## Al<sub>7</sub>Ni<sub>5</sub>Y (No. 44)
DFT (r2SCAN) results
remark: metallic, and in good metals electrons carry most of the heat
bulk over shear modulus: 1.53
longitudinal sound speed: 7.06 km/s
transverse sound speed: 4.18 km/s
mean sound speed: 4.63 km/s
Debye temperature: 575 K
minimum lattice thermal conductivity: 1.5 W/(m K)

## PdMn7 (Fm-3m), -2% biaxial strain in the (001) plane
HISS results
calculated band gap: 0.00 eV

## O<sub>6</sub>PbSnSr<sub>2</sub> (No. 8)
r2SCAN+rVV10 results
energy of formation: -2.17 eV/atom

## bismuth sulfide (No. 166), free carriers (electrons)
HSE06 with spin–orbit coupling results
highest power factor over relaxation time (300 K): 2.8 ×10¹⁰ W/(m K² s)
highest power factor over relaxation time (600 K): 8.2 ×10¹⁰ W/(m K² s)
highest power factor over relaxation time (900 K): 13 ×10¹⁰ W/(m K² s)

## CaO<sub>6</sub>Pb<sub>2</sub>Ti (No. 216)
DFT-PBEsol results
median energy of the optical transitions: 5.295 eV

## Mo<sub>2</sub>NaO<sub>8</sub>Ru (No. 12)
r2SCAN+U results
energy above hull: 59 meV/atom
density: 4.21 g/cm³

## Zr2Ni15Zn2 (R-3m)
DFT (r2SCAN) results
net moment: 0.25 μB/atom

## Pd<sub>3</sub>Sc<sub>4</sub> (No. 166)
DFT (r2SCAN) results
volume: 19.7 Å³/atom

## Ba<sub>3</sub>Fe<sub>2</sub>O<sub>9</sub>Ti (No. 186)
r2SCAN+U results
energy above hull: 10 meV/atom
density: 6.07 g/cm³

## Pt<sub>3</sub>La in contact with ZrO<sub>2</sub>
DFT (r2SCAN) results
remark: a learned potential made the glass; this method failed a lab check: effective work function on HfO₂
effective work function: 4.23 eV

## zinc silicon nitride (No. 156)
DFT (r2SCAN) results
hole self-trapping energy: 0.11 eV
depth of the self-trapped hole's level: 0.67 eV

## C<sub>10</sub>H<sub>12</sub>N<sub>2</sub>O<sub>4</sub>S (No. 2)
r2SCAN+rVV10 results
bulk over shear modulus: 2.21
longitudinal sound speed: 3.82 km/s
transverse sound speed: 2.03 km/s
mean sound speed: 2.27 km/s
Debye temperature: 321 K
minimum lattice thermal conductivity: 0.99 W/(m K)

## Ge<sub>3</sub>SeTe<sub>2</sub> (No. 59), (100) plane strained biaxially by -1%
hybrid DFT (HSE06) results
longest distance from Ge to its first shell of neighbours: 3.116 Å
strain normal to the (100) plane: 0.376 %

## Bi<sub>2</sub>MoO<sub>6</sub> (No. 121)
DFT (r2SCAN) results
mean electron mass: 0.79 m_e

## AuO<sub>2</sub>Sc (No. 194), (0001) plane strained biaxially by -1%
PET-OMat-S (machine-learned potential) results
volume: 14.0 Å³/atom

## Mg<sub>2</sub>Pd<sub>9</sub>Sc (No. 123)
DFT (r2SCAN) results
elastic constant (C11): 174 GPa
elastic constant (C12): 134 GPa
elastic constant (C13): 133 GPa
elastic constant (C33): 175 GPa
elastic constant (C44): 74.3 GPa
elastic constant (C66): 73.1 GPa